Formula  Space group  Case  Functional  Result  observed
cubic Cs₃ZnF₅  P4̄3m  -  r²SCAN  ρ 4.11 g/cc; formation energy ΔE_cp relative to the most competing phases 52 meV atom⁻¹; E_coh 3.67 eV per atom  -
rhombohedral InAlNSb  R3m  lattice fixed to that of InGaNSb  vdW-DF-cx  electronic density of states near the Fermi level (within about 0.2 eV) 0.232 states/eV per atom  -
trigonal PdPtBi₂  P3̄m1  -  GGA-PBEsol  electrical resistivity at 300 K 12 μΩ·cm  -
hexagonal Nb₃CN₂  P6̄m2  neutral interstitial boron, 24-atom supercell, elemental reference states  MACE-MPA-0 (machine-learned potential)  formation energy -0.3 eV  -
rhombohedral Sc₂Ni₂GeTe  R3m  -  r²SCAN  magnetic moment per atom 0.0 μB/atom  -
tetragonal Lu₂MnPd₂  P4/mbm  -  r²SCAN  ρ 10.14 g/cc; E_coh 4.71 eV per atom; DOS(E_F) 0.552 per eV per atom  -
orthorhombic LaYCd₄  Pmmm  -  r²SCAN  ρ 7.35 g/cc; DOS(E_F) 0.75 per eV per atom  -
cubic YAg₂In  Fm3̄m  -  GGA-PBE  rigidity modulus 23.7 GPa; elastic modulus (E) 64 GPa  -
trigonal AgCuAl₃  P3m1  -  GGA-PBEsol  single-crystal elastic constant C33 186.1 GPa; single-crystal elastic constant C44 28.38 GPa; direction-averaged Drude plasma frequency 6.010 eV; free-carrier plasma energy in the ab plane 6.178 eV; free-carrier plasma energy in the c direction 5.661 eV; ⟨ρλ⟩ (orientational average) 13.00 10⁻¹⁶ Ω m²  -
tetragonal HfNi₂Si₂  I4/mmm  -  phonons alone in r²SCAN, at 300 K  electron mean free path λ at 300 K (r2SCAN) 8.8 nm  -
orthorhombic PtBr₂F  Immm  -  r²SCAN, for the best-conducting or the mean polarisation  lowest plasmon energy ħω_p (highest-conductivity or averaged polarization) 3.29 eV  -
InGeTe3  R-3  -  r²SCAN+rVV10  energy cost of exfoliation per unit area (ΔE_exf) 16.9 meV/Å²  -
NaCa3Ag2Sb3  Amm2  -  r²SCAN  conduction-band effective mass 0.24 m₀  -
Mn3AsS2  Immm  -  r²SCAN  ΔH_f -0.8 eV per atom  -
orthorhombic K₂MnO₃  Cmcm  -  r²SCAN+U  ρ 3.00 g/cc  K2MnO3 (phase not stated): density = 3.071 g/cm³ (298 K)
2H-Si  -  uniaxial [112̄0] strain of +1%  MACE-MPA-0 (machine-learned potential)  total energy per atom referenced to zero strain 0.863 meV atom⁻¹; tension-positive uniaxial stress 1.342 GPa  -